{"formula": "RbBi(SeO4)2", "sg": "R-3", "xc": "r2SCAN shifted to the HSE06 gap", "ordinary index no at 589 nm (E ⊥ c)": 1.84, "refractive index nc at 589 nm": 1.86}
{"formula": "CaPb2SnTe4", "sg": "P4/mmm, tetragonal", "case": "+1.2% biaxial strain in the (001) plane", "xc": "r2SCAN", "remark": "doubtful", "average ε∞": 19.23, "direction-averaged n(0)": 4.386}